First-principles data

MgZnO2 (Pmc21), Li on Mg's site / r2SCAN with HSE06 band edges (remark: further charges may be stable) / unpaired electrons (charge 0): 1 / unpaired electrons (charge -1): 0.00